First-principles data

Ni₄Co₅ in I4/mmm | DFT (r2SCAN) | ε_2^inter(3 eV) 16 | ε_2^inter(5 eV) 4.0
FrKPo4 in P4/mmm | r2SCAN+rVV10 | ε_2^inter(0.5 eV) 2.1 | ε_2^inter(0.75 eV) 0.54 | ε_2^inter(1 eV) 0.27 | ε_2^inter(1.25 eV) 0.18 | ε_2^inter(1.5 eV) 0.14 | ε_2^inter(2 eV) 0.12
Al₃IrBa in Imma | DFT (r2SCAN) | ε_2^inter(3 eV) 16 | ε_2^inter(5 eV) 7.1
Au2In2Bi in Cmc21 | DFT (r2SCAN) | ε_2^inter(0.5 eV) 141 | ε_2^inter(0.75 eV) 91 | ε_2^inter(1 eV) 86 | ε_2^inter(1.25 eV) 63 | ε_2^inter(1.5 eV) 44 | ε_2^inter(2 eV) 25
Al₄AuYSi₂ in R3̄m | DFT (r2SCAN) | ε_2^inter(0.5 eV) 21 | ε_2^inter(0.75 eV) 19 | ε_2^inter(1 eV) 11 | ε_2^inter(1.25 eV) 12 | ε_2^inter(1.5 eV) 14 | ε_2^inter(2 eV) 20
VMnFeCo in F-43m | DFT (r2SCAN) | ε_2^inter(0.5 eV) 43 | ε_2^inter(0.75 eV) 21 | ε_2^inter(1 eV) 17 | ε_2^inter(1.25 eV) 24 | ε_2^inter(1.5 eV) 34 | ε_2^inter(2 eV) 29
IrFeZrHf in F4̄3m | DFT (r2SCAN) | ε_2^inter(0.5 eV) 50 | ε_2^inter(0.75 eV) 43 | ε_2^inter(1 eV) 31 | ε_2^inter(1.25 eV) 25 | ε_2^inter(1.5 eV) 27 | ε_2^inter(2 eV) 17
AuPd₂Sr in R3̄m | DFT (r2SCAN) | ε_2^inter(3 eV) 9.5 | ε_2^inter(5 eV) 4.7
Pt₅RhTi₂ in Pbam | DFT (r2SCAN) | ε_2^inter(0.5 eV) 24 | ε_2^inter(0.75 eV) 40 | ε_2^inter(1 eV) 42 | ε_2^inter(1.25 eV) 33 | ε_2^inter(1.5 eV) 31 | ε_2^inter(2 eV) 42
Cu₄Zr₃Si₄ in Immm | DFT (r2SCAN) | ε_2^inter(3 eV) 17 | ε_2^inter(5 eV) 11
Ti3TaTe8 in R-3m | r2SCAN+rVV10 | ε_2^inter(3 eV) 8.6 | ε_2^inter(5 eV) 7.7
Al₅Cu₂Y in Immm | DFT (r2SCAN) | ε_2^inter(3 eV) 21 | ε_2^inter(5 eV) 5.5
Ga₂Sc₃ in P4/mbm | DFT (r2SCAN) | ε_2^inter(3 eV) 9.0 | ε_2^inter(5 eV) 8.1
GaIn₃Pt in C2/m | DFT (r2SCAN) | ε_2^inter(0.5 eV) 102 | ε_2^inter(0.75 eV) 74 | ε_2^inter(1 eV) 56 | ε_2^inter(1.25 eV) 45 | ε_2^inter(1.5 eV) 36 | ε_2^inter(2 eV) 26
InNb₂C in R3̄m | DFT (r2SCAN) | ε_2^inter(3 eV) 19 | ε_2^inter(5 eV) 12
Sn₃Pd₄Sr₂ in Cmce | DFT (r2SCAN) | ε_2^inter(0.5 eV) 83 | ε_2^inter(0.75 eV) 53 | ε_2^inter(1 eV) 35 | ε_2^inter(1.25 eV) 24 | ε_2^inter(1.5 eV) 20 | ε_2^inter(2 eV) 10